DFT results

Task: estimate the DFT-r2SCAN result for Sc2CuGa8 [#123].
Answer: formation energy -0.38 eV per atom

Task: estimate the DFT-r2SCAN result for Mn4CoIrSi2 [#115].
Answer: formation energy -0.36 eV per atom

Q: What does r2SCAN+U give for NiTiSiO5 [#58]?
A: The formation energy is -2.69 eV per atom.

Q: What does PET-OMAD-S (machine-learned potential) give for PbSnTeSe [#11]?
A: The formation energy is -0.40 eV per atom.

Task: estimate the vdW-DF-cx result for CaMgSi (calcium magnesium silicide) [#62].
Answer: formation energy -0.49 eV per atom

Task: estimate the DFT-HSE06 result for Pd2AgSn4 [#166] (remark: doubtful: it includes the strain energy of another functional's geometry).
Answer: formation energy -0.36 eV per atom

Q: What does DFT-r2SCAN give for Ni13Ir3 [#38]?
A: The formation energy is 0.02 eV per atom.

Task: estimate the r2SCANh result for Ca23MgSn4O32 [#65].
Answer: formation energy -2.96 eV per atom

Task: estimate the DFT-r2SCAN result for Eu3Au [Pnma].
Answer: formation energy -0.49 eV per atom

Task: estimate the DFT-r2SCAN result for Cu12ZnAl3 [#123].
Answer: formation energy -0.16 eV per atom

Task: estimate the DFT-r2SCAN result for Fe4CoAl2 [R-3m] (remark: doubtful: it includes the strain energy of another functional's geometry).
Answer: formation energy -0.17 eV per atom

Task: estimate the DFT-PBEsol result for PdNi6Au2In3 [P3m1].
Answer: formation energy -0.01 eV per atom

Task: estimate the DFT-r2SCAN result for Mg8Hg4Ti8O11 [#166].
Answer: formation energy -2.08 eV per atom

Q: What does DFT-PBEsol give for BaSiN2 [#122]?
A: The formation energy is -1.23 eV per atom.

Q: What does DFT-PBEsol give for Mo4GaGeC2 [#187]?
A: The formation energy is -0.19 eV per atom.

Task: estimate the r2SCAN+rVV10 result for Sr3US6 [#167].
Answer: formation energy -2.01 eV per atom

Task: estimate the DFT-r2SCAN result for Ir5Ga2Si [#55].
Answer: formation energy -0.42 eV per atom

Task: estimate the DFT-r2SCAN result for Y3Ta2NbO12 [C2/c].
Answer: formation energy -3.53 eV per atom

Q: What does DFT-r2SCAN give for Mn2Pu5S12 [#12]?
A: The formation energy is -1.67 eV per atom.

Q: What does PET-MAD-S 1.6 (machine-learned potential) give for Au2CdSiS4 [#31]?
A: The formation energy is -0.46 eV per atom.

Q: What does r2SCAN+rVV10 give for Sr2ZnAs2 [P-6m2]?
A: The formation energy is -1.00 eV per atom.

Task: estimate the PET-OMat-S+D3(BJ) (machine-learned potential) result for RbAlS2 [P42/m].
Answer: formation energy -1.33 eV per atom

Q: What does DFT-r2SCAN give for Sr5Ta4O15 [P-3m1]?
A: The formation energy is -3.31 eV per atom.

Q: What does r2SCAN+U give for Mg15CoO16 [R-3m]?
A: The formation energy is -2.93 eV per atom.